## CsTeTl in C2/m
r2SCAN+rVV10 results
electron mass (along b): 0.24 m_e
electron mass (at 5° from the normal to the bc plane): 0.53 m_e
electron mass (at 5° from c): 2.3 m_e

## Br<sub>6</sub>CaLiU in P-31c
r2SCAN+U results
electron mass (in the ab plane): 6.3 m_e
electron mass (along c): 4.7 m_e

## Cl<sub>4</sub>I<sub>2</sub>PaRb<sub>2</sub> in I4/mmm
r2SCAN+rVV10 results
electron mass (along c): 41 m_e

## CuInS<sub>4</sub>Y<sub>2</sub> in Cmcm
r²SCAN results
electron mass (along a): 0.32 m_e
electron mass (along b): 0.90 m_e
electron mass (along c): 3.6 m_e

## As<sub>3</sub>Ga<sub>5</sub>Se<sub>3</sub> in Pmm2
r2SCAN+rVV10 results
electron mass (along a): 0.11 m_e
electron mass (along b): 0.13 m_e
electron mass (along c): 0.14 m_e

## C10H22Cl4Cu2N2 in P21/c
r2SCAN+rVV10 results
electron mass (along b): 1.4 m_e
electron mass (at 8° from the normal to the bc plane): 1.4 m_e
electron mass (at 8° from c): 3.5 m_e

## SiO<sub>2</sub> (silica) in P2<sub>1</sub>2<sub>1</sub>2<sub>1</sub>
r²SCAN results
electron mass (along c): 0.54 m_e
electron mass (along a): 0.56 m_e
electron mass (along b): 0.56 m_e
measured: SiO2 (amorphous): electron mass 0.5 m_e (film, tunnelling effective mass, thermally grown thin oxide, Fowler-Nordheim tunnelling)

## BaO<sub>7</sub>Pb<sub>2</sub>Ti<sub>2</sub> in R32
r²SCAN results
electron mass (in the ab plane): 1.2 m_e
electron mass (along c): 26 m_e

## CsBiSnCl6 in P312
r2SCAN+rVV10 results
electron mass (in the ab plane): 0.77 m_e
electron mass (along c): 1.9 m_e

## C12H15ClO3S in C2
r2SCAN+rVV10 results
electron mass (at 3° from the normal to the bc plane): 0.79 m_e
electron mass (at 3° from c): 4.1 m_e
electron mass (along b): 9.6 m_e

## C<sub>7</sub>H<sub>12</sub>NO<sub>5</sub>P in P-1
r2SCAN+rVV10 results
electron mass (at 5° from b): 2.1 m_e
electron mass (at 3° from a): 4.0 m_e

## SrGa<sub>2</sub>S<sub>4</sub> (strontium thiogallate) in I422
r²SCAN results
electron mass (in the ab plane): 0.50 m_e
electron mass (along c): 0.38 m_e

## DyHIBr in R3m
r2SCAN+rVV10 results
electron mass (in the ab plane): 1.3 m_e
electron mass (along c): 0.61 m_e

## LaNb3O9 in C2
r²SCAN results
electron mass (at 19° from a): 45 m_e
electron mass (across that direction): 0.51 m_e

## Cs<sub>2</sub>PuTe<sub>6</sub>U<sub>2</sub> in C2/m
r2SCAN+rVV10 results
electron mass (along b): 0.90 m_e
electron mass (at 3° from a): 9.3 m_e

## Ca2CmO4 in Pbam
r²SCAN results
electron mass (along b): 1.7 m_e
electron mass (along c): 3.7 m_e
electron mass (along a): 5.7 m_e

## Ra2PoBr2 in P-3m1
r2SCAN+rVV10 results
electron mass (in the ab plane): 0.24 m_e
electron mass (along c): 0.26 m_e

## C<sub>14</sub>H<sub>14</sub>Cl<sub>2</sub>N<sub>4</sub>Zn in P2<sub>1</sub>
r2SCAN+rVV10 results
electron mass (along b): 3.9 m_e
electron mass (at 2° from c): 5.5 m_e
electron mass (at 2° from the normal to the bc plane): 7.5 m_e

## F<sub>6</sub>PmRb<sub>3</sub> in P2<sub>1</sub>/c
r²SCAN results
electron mass (at 5° from the normal to the ab plane): 0.53 m_e
electron mass (at 5° from a): 0.55 m_e
electron mass (along b): 0.56 m_e

## Cs<sub>2</sub>F<sub>6</sub>RbSc in I4/m
r²SCAN results
electron mass (in the ab plane): 0.47 m_e
electron mass (along c): 0.52 m_e

## GeInNaTe<sub>4</sub> in I-4
r2SCAN+rVV10 results
electron mass (in the ab plane): 0.42 m_e
electron mass (along c): 0.37 m_e

## Ca<sub>2</sub>Sb<sub>2</sub>Sr in P-3m1
r2SCAN+rVV10 results
electron mass (in the ab plane): 0.57 m_e
electron mass (along c): 0.98 m_e

## K<sub>2</sub>O<sub>11</sub>Ta<sub>4</sub> in R-3c
r²SCAN results
electron mass (in the ab plane): 2.0 m_e
electron mass (along c): 1.2 m_e

## CeHo<sub>3</sub>K<sub>4</sub>O<sub>8</sub> in R-3m
r2SCAN+U results
electron mass (in the ab plane): 0.81 m_e
electron mass (along c): 0.64 m_e